{"formula": "AgMgGaTe3", "sg": "Cm", "xc": "r2SCAN+rVV10", "total (electronic + ionic) dielectric constant ε_0 for screening of a point charge": 10.2}